Calculations on GeIn2Te4 in R3m with rev-vdW-DF2 yield a volume of the unit cell (hexagonal axes) of 629.1 Å³ and a number of atoms in the cell of 21.
Calculations on Al3InP3As in Pmm2 with DFT-PBEsol yield a volume of the unit cell (8 atoms) of 177.3 Å³ and a volume per atom of 22.16 Å³.
Calculations on RbRh3O6 in C2/m with DFT-PBEsol yield a volume of the unit cell of 314.3 Å³ and a number of atoms in the cell of 20.
With hybrid DFT (HSE06), we obtain for Ba2SbH in P4/nmm a volume of the unit cell of 256.1 Å³, a number of atoms in the cell of 8 and a volume per atom of 32.01 Å³.
With BEEF-vdW, we obtain for CaGe4O4 in I41/amd (remark: doubtful: it relaxed to a cell whose proportions differ from the given one's by over 8%) a volume of the unit cell (36 atoms) of 874.5 Å³.
With DFT (r2SCAN), we obtain for BeSc2S4 in P-3m1 a volume of the unit cell (Z = 2) of 269.8 Å³ and a volume per atom of 19.27 Å³.
With DFT (r2SCAN), we obtain for ScBiSe in I4/mmm a volume of the unit cell (12 atoms) of 300.7 Å³ and a volume per atom of 25.06 Å³.
Calculations on chalcopyrite silver gallium diselenide with vdW-DF3-opt2 yield a volume of the unit cell of 400.5 Å³ and a number of atoms in the cell of 16.